DFT results

r²SCAN run on UMgAl₃ (space group No. 65) finished: magnetic moment per formula unit = 0.00 μB
r2SCAN+rVV10 run on Na₂Al₂O(BO₃)₂ (space group No. 147) finished: magnetic moment per formula unit = 0.00 μB
HSE06 run on FeCo₅ (space group No. 123) finished: magnetic moment per formula unit = 12.25 μB
PBEsol run on MnSbO₄ (space group No. 13) finished: magnetic moment per formula unit = 0.00 μB
PBE run on Ta₆C₅ (space group No. 12) finished: magnetic moment per formula unit = 0.00 μB
optB86b-vdW run on SnMoO4 (space group I41md) (remark: not the ground state) finished: magnetic moment per formula unit = 1.94 μB
r2SCAN+rVV10 run on antiperovskite Sr₃SnO finished: magnetic moment per formula unit = 0.00 μB
PBEsol run on LaRu₃Si₂ (space group No. 191) finished: magnetic moment per formula unit = 0.00 μB
r²SCAN run on Co8Ga (space group I4/mmm) finished: magnetic moment per formula unit = 14.06 μB
r²SCAN run on Mn₂Pt₅Si (space group No. 55) finished: magnetic moment per formula unit = 0.00 μB
HSE06 run on Na₂SnSe₃ (space group No. 14) finished: magnetic moment per formula unit = 0.00 μB
revTPSS run on Fe₂Al (space group No. 164) finished: magnetic moment per formula unit = 4.45 μB
r²SCAN run on CaMg₆Ga₂ (space group No. 166) finished: magnetic moment per formula unit = 0.00 μB
r²SCAN run on CrV₂Te₃Se (space group No. 8) finished: magnetic moment per formula unit = 8.00 μB
vdW-DF3-opt2 run on Ta₂Te₃ (space group No. 12) finished: magnetic moment per formula unit = 0.00 μB
PBE run on NbV₆Fe₆C₈ (space group No. 175) (remark: another spin order may be lower) finished: magnetic moment per formula unit = 0.8 μB
LDA run on EuAu (space group Cmcm) finished: magnetic moment per formula unit = 7.04 μB
r2SCAN+rVV10 run on BaRhPb (space group C2/m) finished: magnetic moment per formula unit = 0.00 μB
HSE06+D3 run on CdInGaS₄ (space group No. 160) finished: magnetic moment per formula unit = 0.00 μB
r²SCAN run on Al₄V₇O₁₆ (space group No. 166) (remark: the magnetic order is undecided) finished: magnetic moment per formula unit = 1.00 μB
r²SCAN run on Ba₂LuBiO₆ (space group No. 148) finished: magnetic moment per formula unit = 0.00 μB
PBEsol run on SrRuO₃ (space group No. 140) finished: magnetic moment per formula unit = 1.77 μB
r²SCAN run on bandylite (Cu[B(OH)₄]Cl) finished: magnetic moment per formula unit = 0.00 μB
r2SCAN+rVV10 run on CoO(OH) (space group No. 62) finished: magnetic moment per formula unit = 0.00 μB